{"compound": "KSrPmBr6", "space_group": "P-31c", "method": "r2SCAN+rVV10", "electron DOS effective mass [m0]": 6.9, "conduction-band effective DOS at 300 K [per cm³]": 4.5e+20, "energy separation to the next conduction band [eV]": 0.00, "effective mass of a hole (m*_h) [m0]": 2.9, "density-of-states mass m_d* for holes [m0]": 4.3, "hole effective density of states (Nv) at 300 K [per cm³]": 2.2e+20}